Crystal, Space group, Theory, Result
tetragonal TiTaV₂Ge₂, "P4mm, tetragonal", SG4, cell volume (6 atoms) 88.91 Å³
orthorhombic Cs₄Cu₂AuAg, "Pmm2, orthorhombic", r2SCAN meta-GGA, cell volume 324.1 Å³; number of atoms in the cell 8; volume per atom 40.52 Å³
monoclinic Si₃Ge₃N₈, "Pm, monoclinic", CHGNet 0.3.0 (machine-learned potential), cell volume 163.9 Å³; number of atoms in the cell 14
rhombohedral Cu₃In(BO₃)₂, "R3̄, rhombohedral", r2SCAN meta-GGA, "cell volume (hexagonal axes, 36 atoms) 382.7 Å³"
orthorhombic LuFe₄Ge₂, "Pnnm, orthorhombic", r2SCAN meta-GGA, cell volume 204.8 Å³; number of atoms in the cell 14
tetragonal BeNa₂SnSe₄, "I4̄2m, tetragonal", PET-OMAD-S (machine-learned potential), cell volume 416.6 Å³; number of formula units Z 2; volume per atom 26.04 Å³
Hg2Zn3S2Te3, Imm2, BEEF-vdW, cell volume 579.0 Å³; number of formula units Z 2
monoclinic ScSbSe₃, "P2₁/m, monoclinic", PET-OMAD-S+D3(BJ) (machine-learned potential), cell volume (10 atoms) 243.0 Å³; volume per atom 24.30 Å³
Hf2V2C3As, P63/mmc, DFT (PBEsol), cell volume 190.6 Å³; number of formula units Z 2
CoNi3S4, P-43m, DFT (PBEsol), cell volume (8 atoms) 126.3 Å³; volume per atom 15.79 Å³
orthorhombic ThAlPt₂, "Cmcm, orthorhombic", MACE-MPA-0 (machine-learned potential), cell volume 325.3 Å³; number of formula units Z 4
monoclinic MgBe₂Te₃, "Cc, monoclinic", DFT (PBEsol), cell volume (24 atoms) 610.5 Å³; volume per atom 25.44 Å³
orthorhombic GaBAsSb, "Pmm2, orthorhombic", DFT (PBE), cell volume (4 atoms) 84.34 Å³; volume per atom 21.09 Å³
rhombohedral yttrium scandate, "R3̄c, rhombohedral", r2SCAN meta-GGA, cell volume (hexagonal axes) 375.7 Å³; number of formula units Z 6; volume per atom 12.52 Å³
monoclinic C₆H₄FNO, "P2₁, monoclinic", rVV10, cell volume 293.8 Å³; number of atoms in the cell 26
tetragonal Cu₃Ga₂Al, "P4/mmm, tetragonal", MACE-MPA-0 (machine-learned potential), cell volume (Z = 1) 83.45 Å³; volume per atom 13.91 Å³
rhombohedral CaHgI₃, "R3c, rhombohedral", r2SCAN meta-GGA, "cell volume (hexagonal axes, 30 atoms) 1206 Å³; volume per atom 40.22 Å³"
orthorhombic Cu₂HgSnS₂Se₂, "Fmm2, orthorhombic", r2SCAN meta-GGA, cell volume 735.4 Å³; number of formula units Z 4
B1 strontium oxide, -, vdW-DF2, cell volume (8 atoms) 146.5 Å³
monoclinic SnGeSi₂O₈, "Pm, monoclinic", DFT (PBEsol), cell volume 111.4 Å³; number of formula units Z 1; volume per atom 9.281 Å³
monoclinic VSeSH, "Pm, monoclinic", rev-vdW-DF2, cell volume (Z = 2) 113.1 Å³
Ag2CuPO4, P21, r2SCAN+rVV10, cell volume 381.1 Å³; number of formula units Z 4
tetragonal Ru₂RhNiAl₄, "P4mm, tetragonal", DFT (PBEsol), cell volume (Z = 1) 102.7 Å³
triclinic La₄Mn₂PdRhO₁₂, "P1̄, triclinic", r2SCAN+U, cell volume 249.4 Å³; number of formula units Z 1; volume per atom 12.47 Å³